Calculated properties

r²SCAN gives Ag2 O12 Te4 W1 [C2/c] an energy above the convex hull of 0.0 meV atom⁻¹, a cohesive energy per atom of 4.20 eV/atom, a D_calc of 6.51 g/cm^3 and an E_form (SOC) of -1.187 eV/atom.